Simulation summary

Formula & Symmetry & Theory & Remark & Result \\
\hline
EuCa & P4/mmm & r²SCAN & not the ground state & volume of the conventional unit cell (Z = 1) 86.79 Å³; volume per atom 43.40 Å³ \\
KH2PO3S & Cm & HSE06+D3 & - & volume of the conventional unit cell 221.9 Å³; number of formula units Z 2 \\
Ba2Pd6InAl & C2/m & r²SCAN & - & volume of the conventional unit cell 457.6 Å³; number of formula units Z 2 \\
calcia (CaO) & - & PET-OMAD-S (machine-learned potential) & - & volume of the conventional unit cell (8 atoms) 108.3 Å³ \\
Y7In2Se3 & C2/m & GGA-PBEsol & - & volume of the conventional unit cell 628.0 Å³; number of formula units Z 2; volume per atom 26.17 Å³ \\
Be2Hg6S5Se3 & P3m1 & PET-OMat-S+D3(BJ) (machine-learned potential) & - & volume of the conventional unit cell (16 atoms) 381.9 Å³; volume per atom 23.87 Å³ \\
SrCeMnCrO6 & Pc & r2SCAN+U & - & volume of the conventional unit cell 234.2 Å³; number of atoms in the cell 20 \\
SrPdZn2 & R3m & GGA-PBEsol & - & volume of the conventional unit cell (hexagonal axes) 263.2 Å³; number of formula units Z 3 \\